Within PET-MAD-S 1.6 (machine-learned potential), Zr₂TiAu (P4₂/mmc) is found to have a unit cell volume (8 atoms) of 156.5 Å³.

Within PET-MAD-S 1.6 (machine-learned potential), HfZrW₃Ti₃Si₈ (Pmm2) (remark: doubtful: it relaxed to a cell whose proportions differ from the given one's by over 8%) is found to have a unit cell volume of 249.2 Å³ and a number of formula units Z of 1.